Sr2AsCl (R-3m), +2% biaxial strain in the (0001) plane by DFT (LDA) (remark: doubtful) => low-frequency dielectric constant 15